Computed values

SrGa4 [I4/mmm] / DFT (PBE) / conventional cell volume (10 atoms): 221.5 Å³
WAgNi4 [F-43m] / HSE06 hybrid DFT / unit cell volume (Z = 4): 289.1 Å³ / volume per atom: 12.04 Å³
Ba3Pb5O8 [I4mm, No. 107] / SevenNet-0+D3(BJ) (machine-learned potential) / cell volume V (Z = 2): 631.9 Å³
InGaAsSb [P222_1, No. 17] / SevenNet-0 (machine-learned potential) / unit-cell volume: 238.6 Å³ / number of formula units Z: 2
tetragonal KN3 [I4/mcm] / PBE+D3 / cell volume V: 263.7 Å³ / number of atoms in the cell: 16
CsBiO2 [Pbcm, No. 57] / r2SCAN+rVV10 / cell volume V: 382.4 Å³ / number of formula units Z: 4
ZnGa2GeN4 [I-42m] / HSE06 hybrid DFT / conventional cell volume (Z = 2): 181.6 Å³
TiMoCo2Si2 [Pmc2_1, No. 26] / DFT (PBE) / unit cell volume (Z = 2): 152.8 Å³
C15 LuAl2 / MACE-MPA-0 (machine-learned potential) / conventional cell volume: 464.7 Å³ / number of formula units Z: 8 / volume per atom: 19.36 Å³
Y3In3Ga2N8 [Cm, No. 8] / SevenNet-0+D3(BJ) (machine-learned potential) / conventional cell volume (32 atoms): 405.9 Å³ / volume per atom: 12.68 Å³
platinum dibismuthide [I4/mmm, No. 139] / DFT (PBEsol) / unit-cell volume (Z = 2): 145.9 Å³
Rb4Au7Sn2 [R-3m] / PET-OMat-S (machine-learned potential) / volume of the conventional unit cell (hexagonal axes, Z = 3): 1241 Å³
CoIrBe2 [Fm-3m] / r2SCAN meta-GGA / unit cell volume: 160.3 Å³ / number of formula units Z: 4
VMo [Pm-3m] / HSE06 hybrid DFT / volume of the unit cell: 28.13 Å³ / number of formula units Z: 1 / volume per atom: 14.07 Å³
Li2Tl2SnTe4 [Ibam] / r2SCAN+rVV10 / cell volume V: 1151 Å³ / number of formula units Z: 4 / volume per atom: 31.98 Å³
strontium zirconium trioxide [R-3, No. 148] / r2SCAN meta-GGA / cell volume V (hexagonal axes, Z = 6): 449.5 Å³
Cd4NSbBr2 [I-4m2] / PET-OMAD-S (machine-learned potential) / cell volume V: 372.0 Å³ / number of atoms in the cell: 16 / volume per atom: 23.25 Å³
CsLiCoI4 [P2_1/m, No. 11] / r2SCAN+U+rVV10 / cell volume (Z = 2): 534.4 Å³
NiAu2Zn [P4mm, No. 99] / r2SCAN+rVV10 / cell volume (4 atoms): 57.71 Å³
ordered Zr0.25Ti0.75O2 [P2/m, No. 10] / GFN1-xTB (tight binding) / unit cell volume: 118.7 Å³ / number of atoms in the cell: 12
trifluoramine [P6_3mc, No. 186] / HSE06+D3 / cell volume (Z = 2): 134.7 Å³
Ca2CuAuO4 [P4/mmm, No. 123] / HISS / unit-cell volume: 108.9 Å³ / number of formula units Z: 1
irarsite (IrAsS) [P213] / DFT (PBEsol) / unit cell volume (Z = 4): 192.7 Å³ / volume per atom: 16.06 Å³
Cs3RbSn4Sb4 [Cm, No. 8] / MACE-MPA-0 (machine-learned potential) / unit cell volume: 979.2 Å³ / number of atoms in the cell: 24